Formula, Space group, Functional, Remark, Result, experiment
Al0.53B0.4Si0.07O1.535 glass, -, r2SCAN+rVV10, a learned potential made the glass, mass density 2.55 g/cm^3, -
Sc2Ni2In, No. 127, DFT (r2SCAN), -, ρ 6.34 g/cm^3; atomisation energy per atom 4.47 eV atom⁻¹; electronic density of states at the Fermi level N(EF) 0.53 per eV per atom, -
ZnSnSbP, No. 9, r2SCAN+rVV10, -, ρ 5.30 g/cm^3; formation energy ΔEcp relative to the most competing phases 24 meV per atom; atomisation energy per atom 3.01 eV atom⁻¹, -
InGa2Ge3, No. 160, DFT (r2SCAN), -, ρ 5.61 g/cm^3; formation energy ΔEcp relative to the most competing phases 67 meV per atom; atomisation energy per atom 3.22 eV atom⁻¹; electronic density of states at the Fermi level N(EF) 0.20 per eV per atom, -
amorphous Nb35La34Zr31 oxide, -, r2SCAN+rVV10, a learned potential made the glass, mass density 5.511 g/cm^3; elastic modulus (E) 91.079 GPa; mean cation coordination number 6.487; mean bond length 2.226 Å; energy of formation -3.433 eV atom⁻¹, -
Cr2B3, No. 63, DFT (r2SCAN), -, ρ 5.69 g/cm^3; atomisation energy per atom 5.48 eV atom⁻¹; electronic density of states at the Fermi level N(EF) 0.438 per eV per atom, density 5.6 g/cm³ (orthorhombic)
ReO2, Pbcn, r2SCAN+rVV10, -, ρ 11.68 g/cm^3; formation energy ΔEcp relative to the most competing phases -112 meV per atom; atomisation energy per atom 6.17 eV atom⁻¹, "density 11.4 g/cm³ (orthorhombic, 298 K)"
In3B3P2Sb3As, No. 1, DFT (r2SCAN), -, ρ 5.515 g/cm^3; mean NN distance 2.295 Å; unit-cell edge length a 5.449 Å; b-axis length 5.942 Å; unit-cell edge length c 8.591 Å; mean distance between the boron site and the 4 closest atoms 2.249 Å, -
GaAl2B2P5, No. 44, DFT (r2SCAN), -, ρ 2.991 g/cm^3; mean NN distance 2.192 Å; unit-cell edge length a 3.559 Å; b-axis length 3.568 Å; unit-cell edge length c 26.25 Å; mean distance between the phosphorus site and the 4 closest atoms 2.218 Å, -
UCo2Ni2Pb, No. 44, DFT (PBEsol), -, ρ 13.38 g/cm^3; mean NN distance 2.574 Å; unit-cell edge length a 4.844 Å; b-axis length 4.992 Å; unit-cell edge length c 6.985 Å; mean distance between the lead site and the 16 closest atoms 2.919 Å, -
CaYMg, P4/nmm, DFT (r2SCAN), -, ρ 2.60 g/cm^3, -
CsSbTe2, No. 166, r2SCAN+rVV10, -, ρ 5.45 g/cm^3; formation energy ΔEcp relative to the most competing phases 22 meV per atom; atomisation energy per atom 2.77 eV atom⁻¹, -
Mg2CdZn2S5, I-4m2, DFT (r2SCAN), -, ρ 3.44 g/cm^3; formation energy ΔEcp relative to the most competing phases 25 meV per atom; atomisation energy per atom 3.41 eV atom⁻¹, -
zinc indium selenide (ZnIn2Se4), No. 160, r2SCAN+D3(BJ), -, ρ 5.557 g/cm^3; mean NN distance 2.557 Å; unit-cell edge length a 4.038 Å; unit-cell edge length c 38.79 Å; average distance from the Se site to its first coordination shell 2.630 Å, "ZnIn2Se4 (defect chalcopyrite, I-4): density 5.44 g/cm³"
zeta-divanadium pentoxide, -, DFT (r2SCAN), -, ρ 3.46 g/cm^3; formation energy ΔEcp relative to the most competing phases 35 meV per atom; atomisation energy per atom 5.79 eV atom⁻¹, "V2O5 (Pmmn): cohesive energy 5.68 eV per atom (atomization enthalpy at 298 K, from measured heats, thermochemical cycle); V2O5 (rhombic, Pmmn): density 3.357 g/cm³ (291 K)"
"SiLaOxNy glass (Si:La = 79:21, O:N = 82:18)", -, a learned potential, -, mass density 3.360 g/cm^3; atomic density 70.567 atoms/nm³; mean cation coordination number 4.600, -
Ge0.22Te0.78O2 glass, -, r2SCAN+rVV10, a learned potential made the glass, mass density 5.320 g/cm^3; elastic modulus (E) 48.380 GPa; mean cation coordination number 4.175; mean bond length 1.922 Å; energy of formation -1.221 eV atom⁻¹, -
MoSeS, P-3m1, r2SCAN+rVV10, -, ρ 5.87 g/cm^3; formation energy ΔEcp relative to the most competing phases 16 meV per atom; atomisation energy per atom 4.78 eV atom⁻¹, -
Mn, I-43m, DFT (r2SCAN), -, ρ 6.38 g/cm^3; formation energy ΔEcp relative to the most competing phases 119 meV per atom; atomisation energy per atom 3.11 eV atom⁻¹; electronic density of states at the Fermi level N(EF) 0.92 per eV per atom, "density 7300 kg/m³ (complex cubic, 293 K), cohesive energy 281 kJ/mol (atomisation enthalpy)"
amorphous Ge38As5Se49S8, -, a learned potential, -, mass density 4.248 g/cm^3; atomic density 35.229 atoms/nm³; average coordination number 2.814, -
"AlSiBOxNy glass (Al:Si:B = 74:19:7, O:N = 56:44)", -, r2SCAN+rVV10, a learned potential made the glass, mass density 3.000 g/cm^3; elastic modulus (E) 176.372 GPa; mean cation coordination number 4.118; mean bond length 1.795 Å; energy of formation -2.239 eV atom⁻¹, -
Cd3Sb2O6, No. 2, DFT (r2SCAN), -, ρ 6.34 g/cm^3; formation energy ΔEcp relative to the most competing phases 104 meV per atom; atomisation energy per atom 3.52 eV atom⁻¹, -
CsRhPtGe2, I-4m2, DFT (r2SCAN), -, ρ 7.59 g/cm^3; atomisation energy per atom 4.44 eV atom⁻¹; electronic density of states at the Fermi level N(EF) 0.184 per eV per atom, -
Hf0.52Y0.37Ti0.11O1.815 glass, -, r2SCAN+rVV10, a learned potential made the glass, mass density 7.395 g/cm^3; elastic modulus (E) 145.259 GPa; mean cation coordination number 6.426; mean bond length 2.171 Å; energy of formation -3.763 eV atom⁻¹, -